{"formula": "Rh-Au compound RhAu3", "sg": "#221", "xc": "r²SCAN", "isotropic aggregate VP [km/s]": 3.443, "vt (polycrystal) [km/s]": 1.138, "Debye temperature (elastic) [K]": 151.2}